- TaYN₂O (space group Pmc2₁): MACE-MPA-0 (machine-learned potential) unit cell volume 129.1 Å³, number of formula units Z 2, volume per atom 12.91 Å³
- MgCs₂SiO₄ (space group F4̄3m): PBE unit cell volume (Z = 4) 574.1 Å³
- PtZrSr (space group P4/nmm): r²SCAN unit cell volume 165.4 Å³, number of formula units Z 2
- Zn₂HgCd₂S₅ (space group R3m): Stillinger-Weber (force field) unit cell volume (hexagonal axes) 681.5 Å³, number of formula units Z 3
- LaCN2I (space group P21/m): PET-OMat-S (machine-learned potential) unit cell volume (Z = 2) 187.8 Å³, volume per atom 18.78 Å³
- AsO₂ (space group Im3̄m): HSE06+D3(BJ) unit cell volume (Z = 12) 374.9 Å³
- InSr₂PO₆ (space group P4/mmm): PBEsol unit cell volume 121.8 Å³, number of formula units Z 1, volume per atom 12.18 Å³
- NiPt₂Fe (space group Pmmm): EAM (force field) unit cell volume (4 atoms) 50.87 Å³